MgGe2TeO6 (Fm-3m, No. 225); DFT (PBEsol); unit-cell volume (40 atoms): 469.1 Å³
TiZr2HfN4 (Pmm2, No. 25); PET-MAD-S 1.6 (machine-learned potential); unit-cell volume: 90.45 Å³; number of atoms in the cell: 8; volume per atom: 11.31 Å³
ZnLiNaSe2 (Amm2, No. 38); r2SCAN meta-GGA; unit-cell volume (Z = 2): 217.7 Å³
RuTc2V2Ti (Cmmm, No. 65); r2SCAN meta-GGA; unit-cell volume (12 atoms): 166.3 Å³